DFT results

Crystal	Symmetry	Functional	ΔHf [eV per atom]
Rh5AuAl4	P4/mmm	DFT (r2SCAN)	-0.92